Computed values

Ir1 O6 Y2 (P2₁/c) was studied in r2SCAN and HSE06, where its ε_s equals 16.0. Within HSE06+SOC, holes in ordered ZnSiAs₀.₅P₁.₅ (C2) is found to have a Seebeck coefficient α for a doping density of 1e+18/cm³ at 600 K of 595 μV K⁻¹, a Seebeck coefficient α for a doping density of 1e+19/cm³ at 600 K of 400 μV K⁻¹, a Seebeck coefficient α for a doping density of 1e+20/cm³ at 600 K of 227 μV K⁻¹ and a Seebeck coefficient α for a doping density of 1e+21/cm³ at 600 K of 99 μV K⁻¹.